crystal  symmetry  method  long-wavelength refractive index  high-frequency dielectric constant  optical constant n at 589 nm  long-wavelength Δn  optical birefringence at 589 nm  direct absorption onset at α = 1 μm⁻¹ [eV]
NaTi$_{2}$I$_{6}$  C2  r2SCAN+U+rVV10 shifted to the HSE06 gap  2.29  5.23  2.28  0.267  0.093  1.09